Calculated properties

Calculations on CoRuSi4 in P4/mmm, #123 with DFT-PBEsol yield a conventional cell volume (Z = 1) of 81.88 Å³.

Calculations on TlTb4Se3 in I4/mmm, #139 with r²SCAN+rVV10 yield a conventional cell volume (Z = 2) of 404.0 Å³.